At the r²SCAN level, ZnCu2SiO4 [No. 21] (element: Cu) shows a minimum frequency of the Γ-point optical and cell-doubling zone-boundary phonons (r2SCAN) of 39 cm^-1.